Computed values

monoclinic GeSeS in #14 by r2SCAN+rVV10 -> √⟨u_a²⟩ of Ge at 298 K 0.143 Å, u_rms(Ge) along b at 298 K 0.128 Å, rms vibrational amplitude of germanium in the c direction at 298 K 0.116 Å, √⟨u_a²⟩ of Se at 298 K 0.139 Å, u_rms(Se) along b at 298 K 0.138 Å, rms vibrational amplitude of selenium in the c direction at 298 K 0.155 Å
monoclinic Ga₃ZnBa₆ in #11 by r2SCAN meta-GGA -> electric field gradient V_zz at Zn 2.53 ×10²¹ V/m², asymmetry parameter η of the Zn EFG tensor 0.36, Zn NQCC (absolute value) 7.48 MHz, frequency of the uppermost Zn NQR line 2.19 MHz
orthorhombic Pt₆Ti₅Hf in #65 by r2SCAN meta-GGA -> magnetic moment on the hafnium atom -0.15 μB
orthorhombic Pt₃Sc₂Ge₂ in #55 by r2SCAN meta-GGA -> minimum Pt–Ge interatomic distance 2.47 Å, minimum Sc–Ge interatomic distance 2.85 Å
MnCo2Ga3 in P4/mmm by r2SCAN meta-GGA -> one-dimensional rms displacement of Mn atoms at 298 K 0.080 Å, one-dimensional rms displacement of Co atoms at 298 K 0.075 Å, one-dimensional rms displacement of Ga atoms at 298 K 0.072 Å
In3Al2P3As2 in Imm2, -1% biaxial strain in the (001) plane by PET-MAD-S 1.6 (machine-learned potential) (remark: without LO-TO splitting) -> highest Γ-point phonon frequency 428 cm⁻¹
Ru₀.₅Ag₀.₅ in #194, disordered solid solution by r2SCAN meta-GGA -> formation enthalpy 0.48 eV per atom
LiCaCuSiS4 in Pc by r2SCAN meta-GGA -> low-frequency dielectric constant 9.2
amorphous O₇₁.₄₃Ta₂₈.₅₇, gold interstitial defect (Auᵢ), average over defect sites, E_F − E_VBM = 0 eV, fcc Au reference by r2SCAN meta-GGA (remark: the same calculation in HSE06 failed its lab check; a learned potential made the glass) -> formation energy for q = +3 -2.35 eV, formation energy for q = +2 -1.20 eV, formation energy for q = +1 -0.48 eV, formation energy for q = 0 2.79 eV, formation energy for q = -1 5.02 eV
wurtzite-stannite HgCu₂GeS₄, lanthanum on the mercury site (LaHg) by HSE06 hybrid DFT -> transition level ε(1+/0) measured from the VBM 1.18 eV, transition level ε(1+/0) measured down from the CBM 0.01 eV
rhombohedral VTe₂ in #160, keeping the TaTe₂ lattice by PBEsol+DMFT -> max. long-lived d moment (PM state) 0.854 μB, largest instantaneous d-electron local moment 2.035 μB, quasiparticle mass enhancement 1.892
amorphous O₆₀Zn₂₀Sn₂₀, hydrogen interstitial defect (Hᵢ), site mean, ε_F = ε_VBM, chemical potential taken from the total energy of the H₂ molecule by r2SCAN meta-GGA (remark: the same calculation in HSE06 failed its lab check; a learned potential made the glass) -> formation energy for q = +1 -2.38 eV
tetragonal NiCrCaAs₂ in #119 by PBEsol+DMFT -> max. long-lived d moment (PM state) 2.029 μB, largest instantaneous d-electron local moment 2.806 μB
tetragonal AuPtY in #107 by r2SCAN meta-GGA -> colour parameter L* 73, a* value 6, yellowness (b*) 6, chroma in the CIE L*a*b* colour space 9
tetragonal GaZr₂Sc in #123 by r2SCAN meta-GGA -> Zr NQCC (absolute value) 9.63 MHz, frequency of the uppermost Zr NQR line 2.76 MHz, electric field gradient V_zz at Ga -1.00 ×10²¹ V/m², asymmetry parameter η of the Ga EFG tensor 0.00, Ga NQCC (absolute value) 4.14 MHz, frequency of the uppermost Ga NQR line 2.07 MHz
rhombohedral WCrF₆ in #148 by PBEsol+DMFT (remark: doubtful: differences from other cells or methods may come from unequal k-meshes, smearings or other settings) -> max. long-lived d moment (PM state) 3.898 μB, largest instantaneous d-electron local moment 3.938 μB